Computed values

compound, space group, system, functional, formation energy of interstitial H⁺ with the Fermi level at the valence band maximum [eV]
Mo3As5Te2, I4/mmm, hydrogen interstitial (H_i), "r2SCAN+rVV10, against HSE06's band edges", 0.80